When orthorhombic Sc₂Zn₃Ga in No. 69 is calculated with DFT-r2SCAN, the magnetisation μ0M is 0.062 T and the DOS spin polarization at EF is 17 %. We ran SevenNet-0 (machine-learned potential) on tetragonal CaCoAuSi₂ in No. 119 (remark: without LO-TO splitting) and found that its highest-frequency Γ mode without LO–TO splitting is 363 cm⁻¹. We ran DFT-r2SCAN on tetragonal FePd₉Ag₂ in No. 123 and found that its net magnetization is 0.47 μ_B/atom. When rhombohedral Be₂PH in No. 166 is calculated with DFT-r2SCAN, the bulk modulus is 82 GPa. We ran r²SCAN+rVV10 on glassy silicon-tellurium (37 at.% Si and 63 at.% Te) (remark: a learned potential made the glass) and found that its density d is 4.31 g/cm^3. When electron carriers in tetragonal CuAuIn₂Se₄ in No. 121 is calculated with HSE06+SOC, the Seebeck coefficient at 900 K and a carrier concentration of 1e+18 cm⁻³ is -101 μV K⁻¹ and the Seebeck coefficient at 900 K and a carrier concentration of 1e+19 cm⁻³ is -116 μV K⁻¹. We ran DFT-r2SCAN on tetragonal Al₄CON₂ in No. 121 and found that its atomic volume is 10.8 A^3/atom. We ran DFT-r2SCAN on LuSi on Si(111), with segregated Ca and found that its interface energy is 0.52 J m⁻². When monoclinic Rb₂CeBr₈ in No. 12 is calculated with r²SCAN+rVV10 shifted to the HSE06 gap, the refractive index (589 nm, 56° from c) is 1.83, the refractive index at 589 nm for light polarized along b is 1.83 and the refractive index at 589 nm for light polarized at 25° to a is 2.36. When rhombohedral Pb₄SnS₂Se₃ in No. 166 is calculated with SevenNet-0 (machine-learned potential), the frequency of the lowest Γ-point optical mode (negative values denote imaginary frequencies) is 11.80 cm⁻¹. When ML h-BN on a Sn(100) electrode is calculated with r²SCAN+rVV10, the unrelaxed work of separation W_sep is 0.291 J m⁻², the interface distance d is 3.677 Å, the WF of the contact is 4.182 eV and the vacuum level shift on adding the 2D layer is -0.385 eV. We ran r²SCAN+rVV10 on orthorhombic AsPO₄ in No. 62 and found that its elastic constant C11 is 53.3 GPa, its elastic constant C12 is 27.2 GPa, its elastic constant C13 is 16.0 GPa, its elastic constant C22 is 218 GPa, its elastic constant C23 is 48.3 GPa and its elastic constant C33 is 47.8 GPa.